Calculated properties

We ran DFT (r2SCAN) on SnCdSrS4 (I-4, tetragonal) and found that its conventional cell volume is 369.3 Å³, its number of formula units Z is 2 and its volume per atom is 26.38 Å³.
When Eu4AgAs (Cmmm) is calculated with HSE06+D3(BJ), the cell volume (Z = 2) is 375.7 Å³.
When ordered AlTe0.5Se0.25S0.25 (P3m1, trigonal) is calculated with PET-MAD-S 1.6+D3(BJ) (machine-learned potential), the unit-cell volume (8 atoms) is 215.8 Å³.
We ran r2SCAN+rVV10 on Bi2TlTe3 (P-3m1, trigonal) and found that its cell volume (6 atoms) is 203.9 Å³.
We ran PET-OMat-S (machine-learned potential) on wurtzite ZnTe (P63mc) and found that its unit cell volume is 118.3 Å³, its number of formula units Z is 2 and its volume per atom is 29.57 Å³.
When NH4I3 (R3m, rhombohedral) is calculated with r2SCAN+D4, the cell volume V (hexagonal axes, 24 atoms) is 513.8 Å³.
When Au3Lu (I4/mmm, tetragonal) is calculated with DFT (r2SCAN), the cell volume V is 152.5 Å³, the number of atoms in the cell is 8 and the volume per atom is 19.06 Å³.
We ran PET-OMat-S (machine-learned potential) on ZnCd3As8 (C222) and found that its unit cell volume is 612.2 Å³, its number of formula units Z is 2 and its volume per atom is 25.51 Å³.
When ordered Mg0.5Cd0.25Zn0.25Se0.5S0.5 (C2, monoclinic) is calculated with vdW-DF, the unit cell volume is 421.6 Å³ and the number of atoms in the cell is 16.
When SrCaPt6Al4 (P6/mmm) is calculated with PET-MAD-S 1.6 (machine-learned potential), the unit-cell volume is 216.0 Å³, the number of formula units Z is 1 and the volume per atom is 18.00 Å³.
When chromium diselenide (CrSe2) (P-3m1, trigonal) is calculated with r2SCAN+rVV10, the unit-cell volume is 60.78 Å³, the number of atoms in the cell is 3 and the volume per atom is 20.26 Å³.
We ran r2SCAN+rVV10 on Cd2SbN3 (Cmc2_1, orthorhombic) and found that its cell volume is 374.4 Å³, its number of formula units Z is 4 and its volume per atom is 15.60 Å³.
When tetragonal silicon(IV) sulfide (I-42d, tetragonal) is calculated with SG4, the conventional cell volume (Z = 4) is 259.2 Å³.
When AlTa2W (P4_2/mmc, tetragonal) is calculated with DFT (PBEsol), the unit cell volume (8 atoms) is 130.9 Å³.
When Hg4Cd2ZnSTe6 (Cm, monoclinic) is calculated with DFT (r2SCAN), the volume of the conventional unit cell (Z = 2) is 920.4 Å³ and the volume per atom is 32.87 Å³.
We ran DFT (r2SCAN) on K2Ca3Si3O10 (P-1) and found that its conventional cell volume (36 atoms) is 490.0 Å³.
When PtBa4O6 (R-3c, rhombohedral) is calculated with DFT (r2SCAN), the volume of the conventional unit cell (hexagonal axes) is 1155 Å³, the number of formula units Z is 6 and the volume per atom is 17.50 Å³.
We ran DFT (r2SCAN) on CuMgSr2 (Amm2, orthorhombic) and found that its volume of the conventional unit cell is 271.0 Å³, its number of formula units Z is 2 and its volume per atom is 33.88 Å³.
When PtSeTe (P3m1, trigonal) is calculated with DFT (PBEsol), the volume of the conventional unit cell (3 atoms) is 65.13 Å³.
We ran SevenNet-0 (machine-learned potential) on CoNb15 (Cmmm, orthorhombic) and found that its unit cell volume (32 atoms) is 570.8 Å³.
When CoPd2Ti (P4/mmm, tetragonal) is calculated with DFT (PBEsol), the cell volume V is 53.57 Å³ and the number of atoms in the cell is 4.
When W2VSiGe5 (Cm, monoclinic) is calculated with DFT (PBE), the unit cell volume is 271.2 Å³ and the number of formula units Z is 2.
When MoAl2C2 (P-6m2, hexagonal) is calculated with DFT (PBEsol), the conventional cell volume is 116.7 Å³ and the number of atoms in the cell is 10.
When Ti2Mo2AgCu5 (P4mm) is calculated with PET-OMat-S (machine-learned potential), the unit cell volume is 143.2 Å³ and the number of atoms in the cell is 10.